DFT results

Ti2Pt2Cu2InAl in P-4m2 / r²SCAN / cell volume V: 120.4 Å³ / number of formula units Z: 1 / volume per atom: 15.05 Å³
Ag2 Ba2 Se3 in C2/m, monoclinic / HSE06 / cell volume V (Z = 4): 804.4 Å³ / volume per atom: 28.73 Å³
mu-Mo6Co7 / r²SCAN / conventional cell volume (hexagonal axes, 39 atoms): 500.4 Å³
C1 Si8 Sn1 in R3m, rhombohedral / HSEsol / cell volume (hexagonal axes): 570.3 Å³ / number of atoms in the cell: 30
Hf1 Ta8 in I4/mmm, tetragonal / r²SCAN / cell volume V: 332.8 Å³ / number of formula units Z: 2
Ba1 Mo1 Se6 Sr2 in P2, monoclinic / r²SCAN / volume of the conventional unit cell: 1172 Å³ / number of atoms in the cell: 40
SnS2 in I-42d / r²SCAN / unit cell volume: 345.1 Å³ / number of formula units Z: 4 / volume per atom: 28.76 Å³
S1 Se1 Sn2 in P21/m, monoclinic / rev-vdW-DF2 / unit cell volume: 208.1 Å³ / number of formula units Z: 2 / volume per atom: 26.01 Å³
Al2 Fe5 in R-3m, rhombohedral / r²SCAN / unit cell volume (hexagonal axes): 255.8 Å³ / number of atoms in the cell: 21
Mg2 Rh2 Sn1 in P-3m1, trigonal / HSE06 / unit-cell volume: 91.24 Å³ / number of formula units Z: 1
Ba2 Ge3 H3 In3 Sr1 in R3, rhombohedral / HSE06 / unit cell volume (hexagonal axes): 837.4 Å³ / number of formula units Z: 3 / volume per atom: 23.26 Å³
1T-titanium(IV) selenide / PBE+D3(BJ) / unit-cell volume: 61.51 Å³ / number of atoms in the cell: 3
Cu3 Li1 S4 Ti1 in P-43m, cubic / r²SCAN+D3 / cell volume: 159.8 Å³ / number of formula units Z: 1
double perovskite strontium magnesium tungstate in I4/m, tetragonal / r²SCAN / unit cell volume (Z = 2): 248.2 Å³
ZnHgS2 in P-4m2 / Stillinger-Weber (force field) / unit cell volume: 89.23 Å³ / number of formula units Z: 1
Cs2Na3Sc15In12Te32 in R-3m / r²SCAN+rVV10 / volume of the unit cell (hexagonal axes): 5894 Å³ / number of atoms in the cell: 192 / volume per atom: 30.70 Å³